Calculated properties

Crystal & Space group & Case & Functional & Remark & ΔE$_f$ [eV] \\
\hline
trigonal Mg$_3$Ca$_4$H$_{14}$ & #157 & neutral magnesium vacancy ($\mathrm{V_{Mg}}$), relative to the pure elements, supercell of 63 atoms & MACE-MPA-0 (machine-learned potential) & - & 2.59 \\
orthorhombic SnCuCa & #44 & neutral calcium vacancy ($\mathrm{V_{Ca}}$), Wyckoff position 2a at (0, 0, 0), Ca-rich limit & r²SCAN & - & 2.58 \\
rhombohedral ZrLa$_2$SrO$_6$ & #146 & neutral lanthanum vacancy ($\mathrm{V_{La}}$) (site 1 of 2), relative to the pure elements, supercell of 70 atoms & GGA-PBEsol & - & 11.97 \\
rhombohedral Al$_7$P$_2$As$_3$Sb$_2$ & #160 & neutral aluminum self-interstitial ($\mathrm{Al_{i}}$), relative to the pure elements, supercell of 56 atoms & GGA-PBEsol & - & 2.19 \\
rhombohedral MoMg$_3$O$_6$ & #146 & neutral oxygen vacancy ($\mathrm{V_{O}}$), O-rich chemical potentials & r²SCAN & - & 5.18 \\
tetragonal Zn$_9$PdRh$_2$ & #123 & neutral zinc vacancy ($\mathrm{V_{Zn}}$) (site 4 of 4), relative to the pure elements, supercell of 48 atoms & GGA-PBEsol & - & 1.00 \\
hexagonal Ga$_5$InSr$_5$ & #187 & neutral gallium self-interstitial ($\mathrm{Ga_{i}}$), relative to the pure elements, supercell of 33 atoms & WC & doubtful: it includes the strain energy of another functional's geometry & 0.81 \\
Mg2Pd3As2 & C2/m & neutral As vacancy, 28-atom cell, from the pure elements & r²SCAN & - & 1.31 \\
Mg7In4Sn & P-3m1 & neutral Mg-on-In antisite (site 1 of 2), 48-atom cell, from the pure elements & HSE & doubtful: it includes the strain energy of another functional's geometry & 0.26 \\
double perovskite MoNiBa$_2$O$_6$ & - & neutral oxygen vacancy ($\mathrm{V_{O}}$), O-rich chemical potentials & r²SCAN+U & - & 4.77 \\
MoCr2MnAl2 & P4mm & neutral Mo vacancy, Mo-rich & r²SCAN & - & 1.29 \\
orthorhombic Mo$_2$Nb$_2$TaSi$_{10}$ & #69 & neutral antisite tantalum on the niobium sublattice ($\mathrm{Ta_{Nb}}$), relative to the pure elements, supercell of 45 atoms & r²SCAN & - & 0.15 \\